First-principles data

r2SCAN+U predicts that NaAc3Co2O9 (P321) has a unit cell volume of 182.7 Å³ and a number of atoms in the cell of 15. r2SCANh gives ScIn3O6 (R-3) a unit cell volume (hexagonal axes, 60 atoms) of 763.2 Å³. r2SCAN+rVV10 predicts that TlLuO2 (R-3m) has a unit cell volume (hexagonal axes) of 394.8 Å³ and a number of atoms in the cell of 24. EAM (force field) gives Mg2Cu3Ag (R-3m) a unit cell volume (hexagonal axes, 18 atoms) of 294.4 Å³.